At the PBE level, Cl1 Eu2 H1 O2 [C2/m, No. 12] shows a total magnetic moment of 13.99 μB/formula unit.

According to r²SCAN, Ca1 Fe4 Mg1 O6 [C2/m, No. 12] (remark: another spin order may be lower) has a total magnetic moment per formula unit of 16.00 μB.

At the r²SCAN level, Au1 Mn1 Zn3 [Cmcm, No. 63] shows a magnetic moment of 0.00 μB/formula unit.

According to HSE06+D3, CsLiWS4 [I-4] has a net moment per formula unit of 0.00 μB.

At the rev-vdW-DF2 level, Ru1 Th1 [Cmcm, No. 63] shows a magnetic moment of 0.00 μB/formula unit.

At the PBE level, B2 Os1 Pt2 [P6$_3$/mmc, No. 194] shows a magnetic moment of 0.00 μB/formula unit.

According to LDA, Sc4BS3 [R-3m] has a total magnetic moment of 0.00 μB/formula unit.

At the B3LYP level, B2 YIr [Pm$\bar{3}$m, No. 221] (remark: in its own antiferromagnetic order) shows a total spin moment of 0.00 μB per formula unit.

At the r2SCANh level, Ba1 Nb1 O6 Ta1 [P$\bar{1}$, No. 2] shows a total magnetization per formula unit of 0.00 μB.

According to revPBE+D3, Bi2Fe4O9 [Pbam] (remark: D3 may have made this false; in its own antiferromagnetic order) has a net magnetisation of 0.00 μB per formula unit.

According to PBEsol, L21 MnNi$_2$Ge has a magnetic moment of 3.93 μB/formula unit.

According to r²SCAN, RbNiHfO4 [Imm2] has a net magnetic moment of 0.00 μB per formula unit.

According to PBEsol, TiWAs2 [P-6m2] has a total spin moment per formula unit of 0.00 μB.

At the r²SCAN level, C4 Hg2 Ta3 Ti2 [P$\bar{3}$m1, No. 164] shows a magnetic moment of 0.00 μB per formula unit.

At the r²SCAN level, 1T-NiTe$_2$ shows a net magnetic moment of 0.00 μB per formula unit.

According to r²SCAN, Cu2 La1 V2 [P3m1, No. 156] has a magnetic moment of 0.00 μB per formula unit.

At the r2SCAN+rVV10 level, Cu1 I2 Sb1 Sr2 [R3m, No. 160] shows a total spin moment of 0.00 μB/formula unit.

According to r²SCAN, Ho1 O4 V1 [I4$_1$/amd, No. 141] (remark: other calculations of this phase find no net moment) has a net magnetisation of 4.00 μB per formula unit.

According to LDA, Co1 Fe1 Mn2 Ni12 [Pmmm, No. 47] (remark: another spin order may be lower) has a net moment of 18.03 μB/formula unit.

At the BEEF-vdW level, Co2 Cu2 Ni3 [Cm, No. 8] (remark: another spin order may be lower) shows a total spin moment of 4.94 μB per formula unit.

According to vdW-DF-cx, O3 Po1 Sr1 [Imma, No. 74] has a magnetic moment of 0.00 μB per formula unit.

According to r²SCAN, Fe3 Hf2 V1 [R$\bar{3}$m, No. 166] has a magnetic moment per formula unit of 3.92 μB.

According to r²SCAN, Ru1 Sc1 Sn2 [Pnnm, No. 58] has a net magnetisation of 0.00 μB per formula unit.

According to r²SCAN, Ga5 Pd13 [C2/m, No. 12] has a total spin moment of 0.00 μB/formula unit.

At the r2SCAN+rVV10 level, In1 S4 Ta1 [P2/m, No. 10] shows a total spin moment of 0.00 μB per formula unit.

According to HSE06+D3, hübnerite (MnWO4) (remark: D3 may have made this false; in its own antiferromagnetic order) has a net moment per formula unit of 0.00 μB.

At the r²SCAN level, Ga1 Ti1 Zr1 [P6$_3$/mmc, No. 194] shows a net magnetisation of 0.00 μB per formula unit.

According to r2SCAN+rVV10, As5 Nb1 Ti3 [Cc, No. 9] has a total spin moment of 0.00 μB per formula unit.

At the PBEsol level, As2 Co1 La1 Ni1 [I$\bar{4}$m2, No. 119] (remark: other calculations of this phase find no net moment) shows a total magnetic moment of 0.65 μB per formula unit.

According to r²SCAN, Ag3 Ga2 Ti5 [P3m1, No. 156] (remark: another spin order may be lower) has a total spin moment per formula unit of 1.20 μB.

According to r2SCAN+rVV10, F3 In1 V1 [Pm$\bar{3}$m, No. 221] has a magnetic moment per formula unit of 0.00 μB.

At the r²SCAN level, Fe3 Ge2 Rh3 Si1 [P$\bar{6}$, No. 174] (remark: another spin order may be lower) shows a magnetic moment of 8.92 μB per formula unit.